DFT results

1. tetragonal HgNa2S2 [No. 139]: r²SCAN+rVV10 cell volume V 252.6 Å³, number of atoms in the cell 10
2. Hg4TeSe3 [P-43m]: PET-OMAD-S (machine-learned potential) cell volume V 242.1 Å³, number of formula units Z 1, volume per atom 30.26 Å³
3. hexagonal SnCu2Ni3O8 [No. 186]: PBE+U cell volume V (28 atoms) 304.6 Å³
4. hexagonal Ga4MgSr [No. 187]: r²SCAN cell volume V 126.8 Å³, number of formula units Z 1, volume per atom 21.14 Å³
5. α-Bi2Mg3 [No. 164]: SevenNet-l3i5 (machine-learned potential) cell volume V 144.5 Å³, number of formula units Z 1
6. trigonal ordered In0.5Ga0.5N [No. 156]: PBEsol cell volume V 53.41 Å³, number of atoms in the cell 4
7. BaCuGa3 [I4mm]: r²SCAN cell volume V (10 atoms) 212.8 Å³, volume per atom 21.28 Å³
8. Mn2Co2OF6 [Fd-3m]: PBE+U cell volume V 1077 Å³, number of formula units Z 8
9. tetragonal MnCu2O4 [No. 141]: r²SCAN+U cell volume V 317.2 Å³, number of atoms in the cell 28
10. CaScP [P4/nmm]: r²SCAN cell volume V 131.6 Å³, number of formula units Z 2
11. tetragonal CoV2 [No. 140]: r²SCAN cell volume V (Z = 4) 148.7 Å³, volume per atom 12.40 Å³
12. tetragonal Al2AgNi [No. 123]: r²SCAN cell volume V (Z = 1) 55.68 Å³
13. tetragonal CuRh2Zr [No. 123]: r²SCAN cell volume V 59.00 Å³, number of atoms in the cell 4
14. tetragonal NbHfPb2O6 [No. 123]: PBE cell volume V (10 atoms) 139.8 Å³
15. chalcopyrite-type SnZnSb2: r²SCAN+rVV10 cell volume V 497.8 Å³, number of formula units Z 4
16. hexagonal InAu3Sb [No. 187]: r²SCAN cell volume V 111.5 Å³, number of formula units Z 1, volume per atom 22.30 Å³